Computed values

Compound; Space group; System; Functional; Remark; Result
Au4Mg4Ba3; I-43m, no. 217; -; r²SCAN; -; "perceptual lightness L* 82; color coordinate a* 3; b* (CIELAB color) -1; C*_ab 3"
non-crystalline La18.18O63.64Si18.18; -; point defect Pt_Si; HSE06; "this method missed its lab check; a learned potential made the glass"; "standard deviation of the site distribution of vertical levels for the 0 to -1 transition, referenced to the valence band top 1.00 eV; standard deviation of the site distribution of vertical levels for the -1 to 0 transition, referenced to the valence band top 0.26 eV; standard deviation of the site distribution of vertical levels for the -1 to -2 transition, referenced to the valence band top 0.43 eV; standard deviation of the site distribution of vertical levels for the -2 to -1 transition, referenced to the valence band top 0.31 eV; standard deviation of the site distribution of vertical levels for the -3 to -2 transition, referenced to the valence band top 0.60 eV"